Simulation summary

r2SCAN+rVV10 shifted to the HSE06 gap gives CrP₂RbS₅Se₂ [No. 5] a refractive index at 589 nm (nearly perpendicular to the ab plane) of 2.38, a refractive index at 589 nm (along b) of 2.56 and a refractive index at 589 nm (at 5° from a) of 2.61. r2SCAN+rVV10 gives BrClS₂Y₂ [No. 25] an energy above hull of 7 meV/atom, a cohesive energy of 5.36 eV/atom and a density of 3.57 g/cm³. PBEsol predicts that MnO₆Sc₂Zr [No. 146] has an energy of formation of -3.1 eV per atom. PBEsol gives the (101) surface of Ta5W4Zn [P4/mmm] (9.5 Å film) a work function of 4.0 eV. r2SCAN gives AuCu₄Ge₃Sr₂ [No. 115] an electrons per atom (filled shells, Cu 3d) of 9.7, a band centre from the Fermi level (filled shells, Cu 3d) of -3.12 eV, an electrons per atom (filled shells, Au 5d) of 9.8, a band centre from the Fermi level (filled shells, Au 5d) of -4.87 eV, an electrons per atom (filled shells, Ge 4s) of 1.6 and a band centre from the Fermi level (filled shells, Ge 4s) of -8.54 eV. r2SCAN predicts that Cl₄H₃K [No. 167] has a theoretical least direct gap of 6.39 eV. r2SCAN predicts that SrAl4O7 [C2/c] (at 600 K) has a cubic forces at classical thermal displacements percent of harmonic of 20, a four phonon percent of heat carrying phonons scattering of 11 and a tunnelling percent of conductivity of 19. HSE06 gives the 2p3/2 core orbital of titanium in BaO₅Ti₂ [No. 62] a binding energy from the valence band top of 454.83 eV. r2SCAN+rVV10 predicts that a HfS₂/MoTeSe heterobilayer has a binding energy of 15.7 meV/Å², a spacing of 3.38 Å and an interface dipole of 0.0587 eV. r2SCAN+U gives FeLi₄O₆Pt [No. 5] a states at the Fermi level of 0.41 per eV per atom. PET-OMAD-S (machine-learned potential) predicts that Cu₄MgNb [No. 216] has a lowest optical phonon at the zone centre (negative if imaginary) of 85.41 cm⁻¹. r2SCAN+rVV10 predicts that BiRb₄Se₈Sm₃ [No. 166] has a volume of 31 Å³ per atom.